* HfSe4Br2Cl4 in P-1: r2SCAN+rVV10 volume per atom 29 Å3/atom
* Zn₂Cu₂NbTi₂ in #12: r²SCAN volume per atom 15 Å3/atom
* Mo3Sb in Pm-3n, +1% biaxial strain in the (001) plane: r²SCAN volume per atom 17 Å3/atom
* Ti2Nb4Al3C3 in C2/c: r²SCAN volume per atom 14 Å3/atom
* Y₂AsS in #166: r²SCAN volume per atom 23 Å3/atom
* Si₂O₃NH in #166: r2SCAN+rVV10 volume per atom 19 Å3/atom
* Mg₂RbKP₂ in #99: PBEsol volume per atom 25 Å3/atom
* Ga₄RhBa in #51: r²SCAN volume per atom 21 Å3/atom
* WTi₆O₁₂ in #148: r²SCAN volume per atom 10 Å3/atom
* SnGa₄Sb₂Te in #42, +0.8% biaxial strain in the (001) plane: r2SCAN+D3(BJ) volume per atom 29 Å3/atom
* CrV₃B₂ in #42: PET-OMat-S (machine-learned potential) volume per atom 10 Å3/atom
* Bi₂YSbTe₆ in #12: r2SCAN+rVV10 volume per atom 35 Å3/atom
* Sr4MgCdP2As2 in Pm: r2SCANh volume per atom 28 Å3/atom
* GaZn₃Ni₄ in #51: r²SCAN volume per atom 12 Å3/atom
* Cu₂CaSrAs₂ in #164, -1.5% uniaxial strain along [0001]: r²SCAN volume per atom 21 Å3/atom
* La₂O₆Se in #15: r²SCAN volume per atom 14 Å3/atom
* Ir₂Co₆Mn in #162: r²SCAN volume per atom 12 Å3/atom
* AlCuPt₂Y in #119: r²SCAN volume per atom 18 Å3/atom
* CrRb₃Te₄ in #217: PBEsol volume per atom 39 Å3/atom
* ilmenite cadmium metastannate in #148, +1% uniaxial strain along [11-20]: LDA volume per atom 13 Å3/atom
* Al4NAs2P in R3m: GFN1-xTB (tight binding) volume per atom 19 Å3/atom
* Si₇C in #115, -0.8% biaxial strain in the (110) plane: Tersoff (force field) volume per atom 17 Å3/atom
* CrHf₂N in #71: r²SCAN (remark: doubtful: the run may have ended in a false, metastable or unconverged electronic or spin state) volume per atom 15 Å3/atom
* Sn3GeC2 in I-4m2: PET-MAD-S 1.6 (machine-learned potential) volume per atom 20 Å3/atom
* Ce₂NHCl₂ in #72: r²SCAN volume per atom 19 Å3/atom
* MnMgBa₂O₆ in #225: PBEsol volume per atom 12 Å3/atom
* Sr₄S₃ in #217: r²SCAN volume per atom 32 Å3/atom
* InFe₂Th₂ in #65: r²SCAN volume per atom 23 Å3/atom
* CoPd2Cu in P4/mmm: r²SCAN volume per atom 13 Å3/atom
* Al₉Ir₃Mg₂ in #63: r²SCAN volume per atom 16 Å3/atom
* fergusonite lutetium niobate, +2% uniaxial strain along [010]: MACE-MPA-0+D3(BJ) (machine-learned potential) volume per atom 12 Å3/atom
* RbPaOCl4 in C2/m: r2SCAN+rVV10 volume per atom 27 Å3/atom